First-principles data

r2SCAN+rVV10 run on tetragonal YSi2 (001)/kesterite Cu2ZnSnS4 (100) (remark: this method failed a lab check: work of separation) finished: work of separation W_sep = 1.59 J/m2